Within r2SCAN meta-GGA, orthorhombic DyNiSn (Pnma, No. 62) is found to have a color coordinate L* of 72, a CIELAB red-green coordinate a* of 3, a CIELAB yellow-blue coordinate b* of 1 and a chroma C* of 4.
Within r2SCAN meta-GGA, monoclinic Rb3Dy2HoO6 (C2/m, No. 12) is found to have an average Rb Bader charge of 0.81 e, an average Dy Bader charge of 2.12 e, an average Ho Bader charge of 2.13 e and an average O Bader charge of -1.46 e.
Within r²SCAN with HSE06 band edges, interstitial H (H(i)) in orthorhombic SrZn2O3 (Immm, No. 71) (at the defect's most favorable μ limit) is found to have a charge-state +1 formation energy (E_F at the VB maximum) of -1.06 eV and a charge-state -1 formation energy (E_F at the VB maximum) of 4.57 eV.
Within HSE06 hybrid DFT, tetragonal Al2S3 (I4_1md, No. 109) is found to have a calculated smallest direct gap of 4.23 eV, a density ρ of 2.06 g/cm3 and an E_compound − E_competing phases of 18 meV atom⁻¹. Measurements on Al2S3 (phase not stated) find a density of 2.33 g/cm³ (single crystal, X-ray density, X-ray diffraction). Measurements on Al2S3 (α, P61) find a band gap of 4.1 eV (300 K).
Ba2CuSe3 (P4/nmm) was studied in r2SCAN meta-GGA, where its enthalpy of formation equals -1.67 eV/atom.
Within r²SCAN+SOC, monoclinic KCN4HO5 (Cc, No. 9) is found to have a band gap E_g including spin-orbit coupling (r2SCAN) of 3.34 eV.
Within r2SCAN meta-GGA, tetragonal HfCrAl5 (P4/mmm, No. 123) is found to have an average Hf Bader charge of 0.97 e, an average Cr Bader charge of -1.29 e and an average Al Bader charge of 0.06 e.
Within r2SCAN meta-GGA, a statistically disordered mixed crystal of (Sr0.125Ca0.875)2SiO4 (P2_1/c, No. 14) is found to have an enthalpy of formation of -3.31 eV/atom.
monoclinic Sr2RhF8 (C2/m, No. 12) was studied in r2SCAN meta-GGA, where its electric field gradient V_zz at Sr equals 6.80 ×10²¹ V/m², its η_Q(Sr) equals 0.17, its magnitude of C_Q(Sr) equals 50.1 MHz, its highest-frequency Sr NQR line equals 8.34 MHz, its electric field gradient V_zz at Rh equals -21.1 ×10²¹ V/m² and its η_Q(Rh) equals 0.50.
CdZnS2 (P-4m2) (at 600 K) was studied in r2SCAN meta-GGA, where its lattice thermal conductivity along the a axis within a single 100 nm grain equals 3.6 W m-1 K-1, its intragranular κ_lat along the b axis (grain size 100 nm) equals 3.6 W m-1 K-1 and its lattice thermal conductivity along the c axis within a single 100 nm grain equals 2.8 W m-1 K-1.
Within r2SCAN meta-GGA, Pd on InAs(110) is found to have an interfacial energy per unit area (γ_int) of -1.30 J m⁻².
A N-on-Te substitution (N(Te)) in monoclinic Mg3Te2Se (Cc, No. 9) (4a site (0.39, 0.25, 0.64), most favorable growth conditions for the defect) was studied in r²SCAN+rVV10 with HSE06 band edges (remark: further charges may be stable), where its charge-state 0 formation energy (E_F at the VB maximum) equals 2.31 eV and its charge-state -1 formation energy (E_F at the VB maximum) equals 3.13 eV.